Calculated properties

According to r2SCAN+rVV10, BaInAs [Pnma] has a formation energy per atom of -1.02 eV/atom.